When alpha-Ta5Si3 (I4/mcm) is calculated with r²SCAN, the rms group velocity of electrons at the Fermi energy is 3.05 10⁵ m/s, the unscreened plasma frequency along a is 2.33 eV, the b-axis plasma frequency is 2.33 eV and the plasma frequency along the c axis is 2.81 eV.
We ran r²SCAN on LuB₃C (P4/mbm) and found that its rms group velocity of electrons at the Fermi energy is 8.12 10⁵ m/s, its unscreened plasma frequency along a is 3.92 eV, its b-axis plasma frequency is 3.92 eV and its plasma frequency along the c axis is 7.46 eV.